Simulation summary

With r2SCAN, we obtain for K₂Dy(CO₃)(PO₄) (space group No. 11) (remark: 4f levels left out) an E_hull of 56 meV/atom and a mass density of 3.30 g/cm^3.

Calculations on germanium(II) sulfide (space group No. 63) with r2SCAN+D4 yield a net magnetic moment μ of 0.00 μB/atom.

Calculations on Ba₂AgSn₆ (space group No. 164) with r2SCAN yield an elastic modulus c11 of 49.7 GPa, an elastic modulus c12 of 25.5 GPa, an elastic modulus c13 of 33.5 GPa, an elastic modulus c33 of 79.8 GPa, an elastic modulus c44 of 22.8 GPa and an elastic modulus c14 of -2.9 GPa.

With r2SCAN, we obtain for Y₁₂Ni₆Sn (space group No. 204) an average spin moment m_s per Ni site including the moments it induces of 0.29 Bohr magnetons.

With r2SCAN, we obtain for SrRh₄As₁₂ (space group No. 204) an elastic modulus c11 of 221 GPa, an elastic modulus c12 of 67.9 GPa and an elastic modulus c44 of 61.4 GPa.

With r2SCAN+rVV10, we obtain for Tl3Mg2PaSe6 (space group C2/m) an E_hull of 0.0 meV/atom, a cohesive energy of 3.96 eV per atom, a mass density of 7.08 g/cm^3 and a SOC-corrected formation energy of -1.113 eV per atom.

With HSE06, we obtain for C16H16FN3O4 (space group P-1) a theoretical minimum direct energy gap of 3.77 eV and a bandgap calculated with spin–orbit coupling (SOC) of 3.66 eV.

With r2SCAN+U, we obtain for Fe₃Ge₂O₈ (space group No. 14) (calculated at 300 K) an ω at 50% κ_ph accumulation of 57 cm-1 and an ω at 90% κ_ph accumulation of 118 cm-1.

Calculations on In₈TiSi₇O₂₈ (space group No. 8) (spin polarisation off) with B3LYP yield a mass density of 4.88 g/cm^3.

With r2SCAN, we obtain for Pd3Co7 (space group C2/m) an electronic density of states near the Fermi level (within about 0.2 eV) of 0.750 states/eV per atom, an electron spin polarization in an energy window around E_F of -67.72 % and a maximum spin magnetic moment on a single atom of 2.117 Bohr magnetons.

Calculations on SrY₂Pt₉ (space group No. 166) with r2SCAN yield an optical absorption per unit volume of a small spherical particle in water between 400 and 700 nm of 15 μm²/μm³ and an optical absorption per unit volume of a small spherical particle in water between 700 and 1350 nm of 4.5 μm²/μm³.

With r2SCAN, we obtain for FeRuRhGe (space group F-43m) an imaginary dielectric function ε_2 (interband only) at 0.5 eV of 8.5, an imaginary dielectric function ε_2 (interband only) at 0.75 eV of 12, an imaginary dielectric function ε_2 (interband only) at 1 eV of 16, an imaginary dielectric function ε_2 (interband only) at 1.25 eV of 15, an imaginary dielectric function ε_2 (interband only) at 1.5 eV of 19 and an imaginary dielectric function ε_2 (interband only) at 2 eV of 28.

Calculations on PdS2 (space group C2/m) (at 300 K) with r2SCAN+rVV10 yield an a-axis lattice thermal conductivity of 1.1 W m⁻¹ K⁻¹, a lattice thermal conductivity κ_l in the b direction of 35 W m⁻¹ K⁻¹ and a lattice thermal conductivity along [001] of 14 W m⁻¹ K⁻¹.

Calculations on M'-type gadolinium orthotantalate (+1% (001) biaxial strain) with PET-OMat-S (machine-learned potential) yield a lowest zone-center optical phonon frequency (negative if imaginary) of 91.19 cm-1.

Calculations on mobile electrons in AgScSeS (space group No. 160) with HSE06 + spin-orbit coupling yield a (S²σ/τ)_max at T = 300 K of 19 ×10¹⁰ W/(m K² s), a (S²σ/τ)_max at T = 600 K of 47 ×10¹⁰ W/(m K² s) and a (S²σ/τ)_max at T = 900 K of 77 ×10¹⁰ W/(m K² s).

With r2SCAN, we obtain for TiTaGaC (space group No. 187) an imaginary dielectric function ε_2 (interband only) at 0.5 eV of 35, an imaginary dielectric function ε_2 (interband only) at 0.75 eV of 37, an imaginary dielectric function ε_2 (interband only) at 1 eV of 32, an imaginary dielectric function ε_2 (interband only) at 1.25 eV of 30, an imaginary dielectric function ε_2 (interband only) at 1.5 eV of 25 and an imaginary dielectric function ε_2 (interband only) at 2 eV of 17.